Calculations on Hf$_2$O$_9$Pb$_3$Zr (#38) with SevenNet-l3i5 (machine-learned potential) yield a cell volume V of 443.8 Å³ and a number of formula units Z of 2. Calculations on Cl$_2$H$_5$P (#44) with PBEsol+D3 yield a cell volume V (16 atoms) of 263.2 Å³. Calculations on trigonal LaYZn2In2 (No. 164) with r2SCAN yield a cell volume V of 145.8 Å³ and a number of atoms in the cell of 6. Calculations on MgN$_2$Si (#156) with PET-OMat-S+D3(BJ) (machine-learned potential) yield a cell volume V of 43.18 Å³ and a number of atoms in the cell of 4. Calculations on Al$_2$Eu$_3$P$_4$ (#15) with r2SCAN yield a cell volume V (36 atoms) of 847.4 Å³. With r2SCAN, we obtain for CN$_3$Ta$_4$ (#221) a cell volume V (8 atoms) of 85.92 Å³ and a volume per atom of 10.74 Å³. Calculations on Ce$_3$Na$_5$Te$_8$ (#166) with r2SCAN+rVV10 yield a cell volume V (hexagonal axes) of 1549 Å³, a number of atoms in the cell of 48 and a volume per atom of 32.27 Å³. With PBEsol, we obtain for GeNiZr (#186) a cell volume V of 93.10 Å³ and a number of formula units Z of 2. With r2SCAN+rVV10, we obtain for Hg4Te3Se (Pmn21) a cell volume V of 532.2 Å³, a number of formula units Z of 2 and a volume per atom of 33.26 Å³. Calculations on Al$_3$B$_2$InP$_6$ (#156) with N12 yield a cell volume V of 211.1 Å³ and a number of formula units Z of 1. Calculations on AsCl$_6$Cs$_3$ (#225) with r2SCAN+rVV10 yield a cell volume V of 1444 Å³ and a number of atoms in the cell of 40. Calculations on LiPS$_3$ (#12) with MACE-MPA-0 (machine-learned potential) yield a cell volume V (20 atoms) of 442.9 Å³ and a volume per atom of 22.14 Å³. Calculations on PoSe$_2$ (#166) with rev-vdW-DF2 yield a cell volume V (hexagonal axes) of 527.0 Å³ and a number of formula units Z of 6. Calculations on Cl$_3$Mo (#167) with LDA (remark: not the ground state; doubtful) yield a cell volume V (hexagonal axes, 24 atoms) of 467.2 Å³ and a volume per atom of 19.47 Å³. With r2SCAN+rVV10, we obtain for Br$_4$NbRbS (#5) a cell volume V (14 atoms) of 429.9 Å³ and a volume per atom of 30.71 Å³. With r2SCAN, we obtain for CaNb$_3$O$_{12}$Sr$_4$ (#229) a cell volume V (40 atoms) of 549.6 Å³ and a volume per atom of 13.74 Å³. With PBE0, we obtain for GdNi (#63) a cell volume V of 164.7 Å³, a number of atoms in the cell of 8 and a volume per atom of 20.59 Å³. With r2SCAN, we obtain for Ga$_9$Ni$_2$Sr$_3$ (#71) a cell volume V (28 atoms) of 556.9 Å³. With optPBE-vdW, we obtain for KPRb$_2$ (#225) a cell volume V of 567.1 Å³ and a number of formula units Z of 4. With PBEsol, we obtain for BiCd$_2$P$_3$Si$_2$ (#5) a cell volume V (16 atoms) of 373.7 Å³. With r2SCAN, we obtain for Ca2Co12P7 (P-6) a cell volume V (Z = 1) of 248.0 Å³. Calculations on 1T-CrTe$_2$ (#164) with LDA yield a cell volume V (Z = 1) of 69.59 Å³ and a volume per atom of 23.20 Å³. Calculations on AgAlZn$_2$ (#160) with r2SCAN yield a cell volume V (hexagonal axes, Z = 3) of 186.1 Å³. Calculations on ClSbSe (#36) with BEEF-vdW yield a cell volume V (12 atoms) of 373.7 Å³. With HSE06, we obtain for Pb$_3$S$_4$Zn (#215) a cell volume V of 250.1 Å³ and a number of formula units Z of 1. With r2SCAN, we obtain for BGaSbTi$_6$ (#174) a cell volume V (Z = 1) of 143.6 Å³. Calculations on Au$_3$CoSn$_3$ (#148) with PBEsol yield a cell volume V (hexagonal axes) of 826.5 Å³ and a number of formula units Z of 6. Calculations on CrO$_5$Ti (#85) with r2SCAN+rVV10 yield a cell volume V of 166.0 Å³, a number of atoms in the cell of 14 and a volume per atom of 11.86 Å³. With MACE-MPA-0+D3(BJ) (machine-learned potential), we obtain for Ca$_2$Cl$_2$O (#164) a cell volume V (Z = 1) of 103.5 Å³. Calculations on Mo$_2$S$_2$SeTe (#156) with LDA yield a cell volume V (6 atoms) of 115.3 Å³. With rev-vdW-DF2, we obtain for Al$_4$Pd$_2$Zn (#65) a cell volume V of 220.4 Å³, a number of formula units Z of 2 and a volume per atom of 15.74 Å³. With r2SCAN, we obtain for Lu$_3$Ni$_2$Zr$_3$ (#38) a cell volume V (Z = 2) of 348.3 Å³.